At the r²SCAN level, Ag2Sr2O3 in Pmmn shows a volume of the unit cell (Z = 10) of 1125 Å³.
At the r²SCAN level, Al3AgTi2 in P3m1 shows a cell volume (6 atoms) of 100.0 Å³ and a volume per atom of 16.67 Å³.
According to GGA-PBEsol, Ge2GaSbTe5 in Cm has a unit-cell volume (18 atoms) of 500.8 Å³ and a volume per atom of 27.82 Å³.
At the HSE06 level, La2S3 in R-3c shows a unit cell volume (hexagonal axes) of 886.7 Å³ and a number of formula units Z of 6.
According to r²SCAN, TlAgSe2 in P-31m has a unit-cell volume of 678.5 Å³ and a number of atoms in the cell of 24.
According to r²SCAN, PbNa4O4 in P-1 has a cell volume of 278.1 Å³ and a number of formula units Z of 2.
According to MACE-MPA-0 (machine-learned potential), Hf2SnSiO8 in Immm has a cell volume of 273.9 Å³ and a number of atoms in the cell of 24.
At the HSE06 level, Sn3AlC3N in Pm shows a unit cell volume of 116.8 Å³, a number of formula units Z of 1 and a volume per atom of 14.60 Å³.
According to r2SCAN+rVV10, PtNiTe4 in P2/m has a conventional cell volume of 142.7 Å³ and a number of formula units Z of 1.
According to r²SCAN, Al2TiO5 in Pnma has a volume of the unit cell of 357.8 Å³, a number of atoms in the cell of 32 and a volume per atom of 11.18 Å³.
At the SevenNet-l3i5 (machine-learned potential) level, Hf2Si2SO7 in Cm shows a volume of the conventional unit cell of 302.5 Å³, a number of formula units Z of 2 and a volume per atom of 12.60 Å³.
According to PET-OMat-S (machine-learned potential), Zn3Ni3Ge2 in Pm has a cell volume V of 104.3 Å³, a number of formula units Z of 1 and a volume per atom of 13.04 Å³.
According to r2SCAN+rVV10, GeTeSe in P2_1/c has a volume of the conventional unit cell of 363.7 Å³, a number of formula units Z of 4 and a volume per atom of 30.31 Å³.
At the r²SCAN level, CuAg2SbTe4 in I-42m shows a cell volume V of 500.4 Å³, a number of atoms in the cell of 16 and a volume per atom of 31.28 Å³.
At the GGA-PBEsol level, NiSeO3 in Pnma (remark: not the ground state) shows a unit cell volume (Z = 4) of 212.1 Å³ and a volume per atom of 10.60 Å³.
At the GGA-PBE level, Ti3Se2O4 in C2 shows a volume of the unit cell (Z = 2) of 455.1 Å³.
According to r²SCAN, TiZnRb2O4 in C222_1 has a cell volume V of 562.9 Å³, a number of atoms in the cell of 32 and a volume per atom of 17.59 Å³.
According to GGA-PBE, ZnK2O2 in I4/mmm has a unit cell volume (10 atoms) of 210.5 Å³.
According to MACE-MPA-0 (machine-learned potential), Ga2B3P5 in Imm2 has a volume of the conventional unit cell (20 atoms) of 292.2 Å³.
According to vdW-DF3-opt2, AlB3N3P in Amm2 has a volume of the conventional unit cell (16 atoms) of 138.5 Å³.
According to HSE06, Hg2Cd3SSe4 in R3m has a conventional cell volume (hexagonal axes, 30 atoms) of 853.7 Å³ and a volume per atom of 28.46 Å³.
At the r2SCAN+rVV10 level, LiGdHg30Se8S24 in Cm shows a unit cell volume (Z = 2) of 3351 Å³.
At the r2SCAN+rVV10 level, Sc2BiO3Cl3 in P31m shows a cell volume V of 163.3 Å³ and a number of atoms in the cell of 9.
At the MACE-MPA-0 (machine-learned potential) level, YSb in Immm shows a cell volume (Z = 2) of 120.3 Å³.
According to r2SCAN+U, MnAgBr4 in Fdd2 has a unit cell volume (Z = 8) of 1345 Å³.
According to SG4, YRu2GeAs in I4mm has a unit cell volume of 171.7 Å³ and a number of atoms in the cell of 10.
At the GGA-PBEsol level, Al2TlIn2Sb5 in Imm2 shows a volume of the conventional unit cell (20 atoms) of 653.5 Å³.
According to r2SCAN+rVV10, Fe2OBr in P4/mmm has a volume of the unit cell (Z = 1) of 63.36 Å³ and a volume per atom of 15.84 Å³.
According to PET-MAD-S 1.6+D3(BJ) (machine-learned potential), Zn2SnGeAs4 in C2 has a unit-cell volume of 376.3 Å³, a number of atoms in the cell of 16 and a volume per atom of 23.52 Å³.
According to HSE06, CeCs2Cl6 in P-3m1 has a unit-cell volume (9 atoms) of 311.7 Å³.
At the r2SCAN+rVV10 level, Bi2Sb2Te3 in R-3m shows a volume of the conventional unit cell (hexagonal axes) of 706.2 Å³ and a number of atoms in the cell of 21.
At the r2SCAN+rVV10 level, CsAg2SnCl8 in P-1 shows a volume of the conventional unit cell of 336.2 Å³ and a number of formula units Z of 1.